First-principles data

Q: What does PBEsol give for monoclinic Sr2N2Cl (C2/c, no. 15) (remark: without LO-TO splitting)?
A: The highest optical phonon frequency at Γ is 1292 cm^-1.

Q: What does PET-OMat-S+D3(BJ) (machine-learned potential) give for orthorhombic In2Cd2Zn3S8 (F222, no. 22) (biaxially strained by -3.6% in the (001) plane, cell otherwise fixed) (remark: without LO-TO splitting)?
A: The highest optical phonon frequency at Γ is 355 cm^-1.

Task: estimate the HSE06 result for CoRu2Sb (Fm-3m) (remark: without LO-TO splitting).
Answer: highest optical phonon frequency at Γ 228 cm^-1

Q: What does SevenNet-0 (machine-learned potential) give for tetragonal ZrCu4S4 (I-42m, no. 121) (remark: without LO-TO splitting)?
A: The highest optical phonon frequency at Γ is 405 cm^-1.

Task: estimate the PBEsol result for orthorhombic Zr3TaCN3 (Pmm2, no. 25) (remark: without LO-TO splitting).
Answer: highest optical phonon frequency at Γ 639 cm^-1

Task: estimate the PET-OMat-S (machine-learned potential) result for tetragonal Sn4AuCo (P4/mmm, no. 123) (remark: without LO-TO splitting).
Answer: highest optical phonon frequency at Γ 162 cm^-1

Task: estimate the rigid-ion Morse (force field) result for orthorhombic SnSr2O4 (Cmce, no. 64) (biaxially strained by -3% in the (100) plane, cell otherwise fixed) (remark: doubtful; without LO-TO splitting).
Answer: highest optical phonon frequency at Γ 834 cm^-1

Task: estimate the PET-MAD-S 1.6 (machine-learned potential) result for V6MoRh (Cmmm) (remark: without LO-TO splitting).
Answer: highest optical phonon frequency at Γ 275 cm^-1

Task: estimate the r2SCAN result for monoclinic La2OC2N4 (C2/c, no. 15) (remark: without LO-TO splitting).
Answer: highest optical phonon frequency at Γ 2048 cm^-1

Q: What does r2SCAN give for cubic perovskite NdAlO3 (Pm-3m) (remark: without LO-TO splitting)?
A: The highest optical phonon frequency at Γ is 712 cm^-1.

Task: estimate the PET-OMAD-S+D3(BJ) (machine-learned potential) result for tetragonal Zn4MgSSe4 (I-4m2, no. 119) (at the lattice parameters of CdZn4SSe4) (remark: without LO-TO splitting).
Answer: highest optical phonon frequency at Γ 347 cm^-1

Q: What does PET-MAD-S 1.6+D3(BJ) (machine-learned potential) give for tetragonal In2ScYN4 (P4mm, no. 99) (remark: without LO-TO splitting)?
A: The highest optical phonon frequency at Γ is 625 cm^-1.

Task: estimate the r2SCAN+U result for rhombohedral Sr6InCrB6O18 (R-3, no. 148) (remark: without LO-TO splitting).
Answer: highest optical phonon frequency at Γ 1319 cm^-1

Q: What does r2SCAN give for NaP2 (C2/m) (remark: without LO-TO splitting)?
A: The highest optical phonon frequency at Γ is 501 cm^-1.

Q: What does r2SCAN give for rhombohedral ScGa5InN7 (R3m, no. 160) (remark: without LO-TO splitting)?
A: The highest optical phonon frequency at Γ is 730 cm^-1.

Task: estimate the r2SCAN result for rhombohedral ordered Cd0.5Hg0.5S (R3m, no. 160) (P = 1.5 GPa) (remark: without LO-TO splitting).
Answer: highest optical phonon frequency at Γ 301 cm^-1

Q: What does r2SCAN give for monoclinic CuTh2P3O12 (C2/c, no. 15) (remark: without LO-TO splitting)?
A: The highest optical phonon frequency at Γ is 1208 cm^-1.

Q: What does LDA give for InAl3P3Sb (Pmm2) (remark: without LO-TO splitting)?
A: The highest optical phonon frequency at Γ is 428 cm^-1.

Q: What does r2SCAN+U give for WMoF6 (R-3) (remark: without LO-TO splitting)?
A: The highest optical phonon frequency at Γ is 617 cm^-1.

Task: estimate the PET-OMAD-S (machine-learned potential) result for orthorhombic WV2TiN2 (Imm2, no. 44) (remark: without LO-TO splitting).
Answer: highest optical phonon frequency at Γ 674 cm^-1

Task: estimate the MACE-MPA-0 (machine-learned potential) result for orthorhombic Mo5Ti3 (Cmmm, no. 65) (remark: without LO-TO splitting).
Answer: highest optical phonon frequency at Γ 255 cm^-1

Task: estimate the MACE-MPA-0 (machine-learned potential) result for cubic MgO2 (Pa-3, no. 205) (under uniaxial strain of +3% in the [001] direction) (remark: without LO-TO splitting).
Answer: highest optical phonon frequency at Γ 758 cm^-1

Q: What does r2SCAN+U+rVV10 give for monoclinic MnCl2·2H2O (C2/m, no. 12) (remark: has imaginary modes; without LO-TO splitting)?
A: The highest optical phonon frequency at Γ is 3600 cm^-1.

Q: What does r2SCAN+U give for triclinic Mo2CrLiO8 (P-1, no. 2) (remark: without LO-TO splitting)?
A: The highest optical phonon frequency at Γ is 993 cm^-1.